Calculated properties

r2SCAN+rVV10 run on Np3URb3S8 [R-3m] finished: magnetic moment per atom = 0.93 μB per atom
r2SCAN+rVV10 run on non-crystalline Zn0.56Si0.24In0.12Ga0.08O1.34 (remark: a learned potential made the glass) finished: mean Born effective charge of gallium = 2.80 e, mean Born effective charge of indium = 3.15 e, mean Born effective charge of oxygen = -1.90 e, mean Born effective charge of silicon = 3.20 e, mean Born effective charge of zinc = 2.09 e
HSE06 + SOC run on cobalt triphosphide skutterudite, free holes finished: max. power factor/τ (T = 300 K) = 1.6 ×10¹⁰ W/(m K² s), max. power factor/τ (T = 600 K) = 4.3 ×10¹⁰ W/(m K² s), max. power factor/τ (T = 900 K) = 7.3 ×10¹⁰ W/(m K² s)
r2SCAN+rVV10 run on NpCeRb2S6 [Fm-3m] finished: electron DOS effective mass = 5.4 m₀, effective density of states at the conduction band edge at room temperature = 3.2e+20 per cm³, separation between the lowest conduction band and the next one of the same spin = 0.00 eV, hole eff. mass = 0.59 m₀, m_h* (DOS) = 3.0 m₀, effective density of states in the valence band at room temperature = 1.3e+20 per cm³
r2SCAN+rVV10 run on Ba7Se5S [Cmcm] finished: J_s = 0.024 T, spin polarization of the density of states at the Fermi level = -6 %
DFT (r2SCAN) run on YNiSn4 [Cmmm] finished: real part of the relative permittivity at 633 nm = -5.8, imaginary permittivity ε″ at 633 nm = 24
DFT (r2SCAN) run on Al2LaC2 [P-3m1] finished: worst-axis ρ_0λ = 160 ×10⁻¹⁶ Ω m²
HISS run on K2TaSnO6 [Fm-3m], Sb substituting for Sn, 1 in 4 finished: mean density of states in a window of roughly ±0.4 eV centred on E_F = 0.345 states/eV per atom
r2SCAN+rVV10 run on LaSb2P [Pm] finished: mean Bader basin volume V_Bader of La = 22.5 Å^3, mean Bader basin volume V_Bader of Sb = 29.3 Å^3, mean Bader basin volume V_Bader of P = 29.0 Å^3
DFT (r2SCAN) run on Al2TeS4 [I4/m], at a temperature of 300 K finished: lattice thermal conductivity along the a axis = 5.5 W/m-K, lattice thermal conductivity along the b axis = 5.5 W/m-K, κ_L along c = 8.8 W/m-K
DFT (r2SCAN) run on SnCu3 [P6_3/mmc] finished: lattice constant a = 5.529 Å, c-axis lattice parameter = 4.257 Å, calculated density = 9.117 g/cm^3, mean nearest-neighbor separation = 2.613 Å, minimum atomic pair distance r_min = 2.575 Å [observed: SnCu3 (orthorhombic Cu3Ti type, Pmmn): density = 8.9 g/cm³]
DFT (r2SCAN) run on AlZn2Ca2 [Immm] finished: elastic stiffness C44 = 29.9 GPa, elastic stiffness C55 = 22.7 GPa, elastic stiffness C66 = 54.4 GPa
DFT (r2SCAN) run on LiMgN [Pnma], at 300 K finished: phonon frequency below which 50% of the heat is carried = 127 1/cm, phonon frequency below which 90% of the heat is carried = 303 1/cm
r2SCAN+rVV10 run on FeBiBa2Se5 [Pnma] finished: elastic stiffness C11 = 68.4 GPa, elastic stiffness C12 = 19.6 GPa, elastic stiffness C13 = 15.9 GPa, elastic stiffness C22 = 61.3 GPa, elastic stiffness C23 = 32.2 GPa, elastic stiffness C33 = 40.3 GPa
DFT (PBEsol) run on SnIn3Ag10Sb2 [Pm], neutral vacant Sb site (next to 5 Ag, 2 In and 2 Sn), 32-atom simulation cell, with respect to the elemental phases finished: E_form = 0.78 eV
hybrid DFT (HSE06) run on Tl3Na2KCl6 [C2/m] finished: calculated lowest direct bandgap = 4.42 eV, calculated E_gap with SO coupling = 3.96 eV, calculated SOC-corrected minimum direct gap = 4.24 eV